Simulation summary

| Formula | Space group | Functional | Tuned short-range exact-exchange admixture [%] | Second central moment of the Wannier function used in the tuning procedure [Å²] |
|---|---|---|---|---|
| chalcopyrite CdSiAs2 | I-42d | an optimally tuned hybrid (PBE-based) | 25.4 | 3.61 |
| BaH2S4 | P2_1 | an optimally tuned hybrid (PBE-based) | 35.2 | 7.48 |